Calculated properties

[r2SCAN+U, scaled to measurement] tetragonal CaCdBe2F8 (I-4, no. 82): r²SCAN+U emission energy Eem of Mn²⁺ = 2.60 eV
[r2SCAN+U, scaled to measurement] cubic calcium hexafluorosilicate (CaSiF6) (Fm-3m, no. 225): r²SCAN+U emission energy Eem of Mn²⁺ = 2.51 eV
[r2SCAN+U, scaled to measurement] brownmillerite dicalcium aluminate: r²SCAN+U emission energy Eem of Mn²⁺ = 1.91 eV
[r2SCAN+U, scaled to measurement] orthorhombic CaLuGaO4 (Pnma, no. 62): r²SCAN+U emission energy Eem of Mn²⁺ = 1.75 eV